Simulation summary

monoclinic MnRh2Se2Te2 (#12), temperature: 600 K by r2SCAN => wavenumber below which modes carry 50% of the heat in a polycrystal with 100 nm grains 58 cm^-1, wavenumber below which modes carry 90% of the heat in a polycrystal with 100 nm grains 114 cm^-1
monoclinic O6TiVY2 (#14), temperature: 600 K by r2SCAN+U => wavenumber below which modes carry 50% of the heat in a polycrystal with 100 nm grains 77 cm^-1, wavenumber below which modes carry 90% of the heat in a polycrystal with 100 nm grains 276 cm^-1
orthorhombic MnS4ScZn (#74), temperature: 300 K by r2SCAN => wavenumber below which modes carry 50% of the heat in a polycrystal with 100 nm grains 66 cm^-1, wavenumber below which modes carry 90% of the heat in a polycrystal with 100 nm grains 168 cm^-1
orthorhombic InMnS4Zn (#74), temperature: 600 K by r2SCAN => wavenumber below which modes carry 50% of the heat in a polycrystal with 100 nm grains 51 cm^-1, wavenumber below which modes carry 90% of the heat in a polycrystal with 100 nm grains 161 cm^-1